Computed values

crystal  space group  functional  wavenumber ν̃ of the most intense IR line [cm-1]  infrared intensity IIR of the strongest IR-active phonon [km/mol]  ΣI_IR [km/mol]  highest polar longitudinal optical phonon frequency [cm-1]
P6 S18 Zn4  C2/m  r2SCAN+rVV10 and r2SCAN  599  2434  8220  640
Ni1 O6 Pt1 Y2  P21/c  r2SCAN+U and HSE06  481  895  6793  686
SrSiO3  Pm-3m  DFT (r2SCAN)  342  4162  5174  783
LiSr2(CN2)I3  Fd-3m  DFT (r2SCAN)  2027  2877  4988  2041
α-strontium diphosphate  -  DFT (r2SCAN)  1095  1113  6513  1207
Mg2 O8 Pd3  C2/m  DFT (r2SCAN)  555  1713  7669  710
Ba4CaCu2O6(CO3)  Amm2  DFT (r2SCAN)  1434  1962  10563  1469
TlYSe2  R-3m  r2SCAN+rVV10 and r2SCAN  150  784  1165  232
Bi2 O6 Te1  P21/c  DFT (r2SCAN)  460  902  7090  702
bismuth telluride iodide  P3m1  r2SCAN+rVV10 and r2SCAN  61  317  550  156
zinc tantalate  Imm2  DFT (r2SCAN)  548  2148  15884  953
Ba3 H12 Ir2  P-3m1  DFT (r2SCAN)  1640  8665  14245  2049